Simulation summary

crystal, symmetry, system, functional, remark, result, experiment
YFe4Ga8, "I4/mmm, No. 139", -, DFT-r2SCAN, -, average volume per atom 14.8 Å³ per atom, -
L12 Ag3In, -, "[110], [001] shear strain component = +5.4%", PET-MAD-S 1.6 (machine-learned potential), -, lowest ω_opt(Γ) (< 0 if imaginary) 87.43 cm⁻¹, -
Sc2Pd5Sn, Pbam, -, DFT-r2SCAN, -, ρ × λ (worst axis) 23.2 ×10⁻¹⁶ Ω m², -
strontium aluminate, "C2, No. 5", holes, r2SCAN + SOC, "The holes are so heavy that they may hop rather than move in bands, which the calculation assumes", thermopower at room temperature for a doping level of 1e+18 cm⁻³ 797 uV/K; thermopower at room temperature for a doping level of 1e+19 cm⁻³ 598 uV/K; thermopower at room temperature for a doping level of 1e+20 cm⁻³ 400 uV/K; thermopower at room temperature for a doping level of 1e+21 cm⁻³ 201 uV/K, -
C19H19NO, Cc, -, r2SCAN+rVV10, -, electron mass 18° off the c-axis 2.0 m_e; me* along b 2.9 m_e; effective mass of conduction electrons along a direction inclined 18° to the reciprocal lattice vector a* 5.8 m_e, -
ZnSe(001) covered by Zr2Rh, -, -, DFT-r2SCAN, -, interface energy per unit area -0.25 J/m2, -
Cr3CoRh4, "I4/mmm, No. 139", -, DFT-r2SCAN, -, elastic modulus c11 294 GPa; elastic modulus c12 134 GPa; elastic modulus c13 149 GPa; elastic modulus c33 299 GPa; elastic modulus c44 158 GPa; elastic modulus c66 159 GPa, -
MnTh2N3, "Immm, No. 71", -, DFT-PBEsol, -, bulk resistivity at room temperature 46.0 μΩ cm, -
Ti6ON5, "C2/m, No. 12", -, DFT-r2SCAN, -, bulk modulus 277 GPa, -
Sc5AsSe4, "Immm, No. 71", -, DFT-r2SCAN, -, cell length a 3.869 angstrom; cell length b 5.452 angstrom; cell length c 19.34 angstrom, -
Mg3Rh2Al7, "C2/c, No. 15", -, DFT-r2SCAN, -, Rh 4d partial density of states at the Fermi level per eV per Rh atom 0.29; Al 3p partial density of states at the Fermi level per eV per Al atom 0.30, -
Rb2Na2BaBi2, "R-3m, No. 166", -, r2SCAN shifted to the HSE06 gap + SOC, -, ordinary-ray index of refraction at a wavelength of 589 nm 2.80; refractive index at 589 nm for light polarized along c 2.75, -
K2Cu3Ni2F15, "R-3m, No. 166", (0001)-oriented surface, r2SCAN+U, may be polar, surface energy 0.68 J/m2, -
AgCu3Zn4, "P4/mmm, No. 123", "copper-site gold (Au_Cu) (site 3 of 3), substitution level 1/12", DFT-r2SCAN, -, ΔE_sub -0.14 eV, -
CuGaSeS, "I212121, No. 24", holes, r2SCAN + SOC, "The undoped crystal's own electrons and holes change the coefficient by 10 μV/K or more up to 10¹⁸ per cm³ at 900 K, and the second set's often at heavier doping and lower temperature too. Those values hang on the gap, and on giving electrons and holes the same relaxation time. r2SCAN usually makes a gap too narrow. HSE06 gives these bands a gap of 1.72 eV", "(PF/τ)_max (300 K, abs(S) ≥ 100 μV/K) 13 ×10¹⁰ W/(m K² s)", -
MgAg2Au3, "Cmmm, No. 65", -, DFT-r2SCAN, -, formation enthalpy -0.26 eV/atom, -
RbBaNbO4, "P4/nmm, No. 129", -, DFT-HSE06, -, calculated Eg 2.89 eV, -
AlCrNbO6, "P42nm, No. 102", -, r2SCAN+U, -, mean Bader charge on aluminum atoms 2.60 e; mean Bader charge on chromium atoms 2.12 e; mean Bader charge on niobium atoms 2.93 e; mean Bader charge on oxygen atoms -1.27 e, -
γ-lead tetragermanate, -, -, MACE-MPA-0 (machine-learned potential), -, lowest ω_opt(Γ) (< 0 if imaginary) 51.59 cm⁻¹, -
Im-3m K(100) on Fm-3m LiF(100), -, -, r2SCAN+rVV10 with HSE06 band edges, this method failed a lab check: a barrier's change between two metals on one substrate, Schottky barrier Φn 3.91 eV; Schottky barrier Φp 7.94 eV, -
Sc2MoB6, "P6/mmm, No. 191", -, PET-OMAD-S (machine-learned potential), -, bulk modulus 212 GPa, -
C12H14Cu3N16O6, "P-1, No. 2", -, r2SCAN+rVV10, -, elastic modulus c44 12.7 GPa; elastic modulus c55 10.4 GPa; elastic modulus c66 8.6 GPa; elastic modulus c14 3.6 GPa; elastic modulus c15 -1.2 GPa; elastic modulus c16 -3.8 GPa, -
MgAg2SiSe4, "I-42m, No. 121", +3% axial strain along [001] at fixed cross-section, DFT-r2SCAN, -, strain energy Es 4.771 meV atom⁻¹; uniaxial stress (tension positive) 1.989 GPa, -
NiNb4S8, "P63/mmc, No. 194", "(10-11)-oriented surface, a half-occupied layer of S termination above 2 S and 4 Nb", DFT-r2SCAN, -, WF 5.30 eV, -
Sr2CaAu4Al3, "P-4m2, No. 115", -, DFT-r2SCAN, -, ε1 at 633 nm -13; imaginary part of the dielectric constant at a wavelength of 633 nm 13, -
SrTa2O6, P4/mmm, holes, r2SCAN + SOC, -, thermopower at 900 K for a doping level of 1e+18 cm⁻³ 825 uV/K; thermopower at 900 K for a doping level of 1e+19 cm⁻³ 627 uV/K; thermopower at 900 K for a doping level of 1e+20 cm⁻³ 429 uV/K; thermopower at 900 K for a doping level of 1e+21 cm⁻³ 233 uV/K, -
AuTeCl7, "P-1, No. 2", -, r2SCAN+rVV10, -, elastic modulus c11 27.7 GPa; elastic modulus c12 8.0 GPa; elastic modulus c13 7.9 GPa; elastic modulus c22 16.3 GPa; elastic modulus c23 7.9 GPa; elastic modulus c33 12.8 GPa, -
pyrite-type osmium disulfide, "Pa-3, No. 205", -, DFT-r2SCAN, -, density 9.42 g/cc; energy above the convex hull of competing phases -496 meV atom⁻¹; energy of cohesion 5.17 eV/atom, "density 9.47 g/cm³ (cubic), cohesive energy 5.11 eV per atom (heats of formation)"
SrGaGeH, "P3m1, No. 156", "(10-10)-oriented surface, GaH termination above Ge, from the bulk band edges", DFT-HSE06, -, surface electron affinity 4.18 eV, -
LiAgMoO4, "I-4, No. 82", "(100)-oriented surface, film 10.1 angstroms in thickness", DFT-HSE06, -, mean nearest-neighbor separation 1.852 angstrom; extent of the slab's atomic coordinates along the surface normal 10.07 angstrom; separation of the closest pair of atoms 1.735 angstrom, -
Ba2ZnGa3, Cm, -, DFT-r2SCAN, -, ε1 at 633 nm 5.6; imaginary part of the dielectric constant at a wavelength of 633 nm 25, -
SnSiF6, "Fm-3m, No. 225", -, r2SCAN shifted to the HSE06 gap, -, "direct absorption edge (α = 10 μm⁻¹) 6.44 eV; absorption coefficient at 589 nm from direct transitions 0.00 per μm; ideal solar cell efficiency η (thickness L = 0.5 μm, direct absorption) 0.0 %", -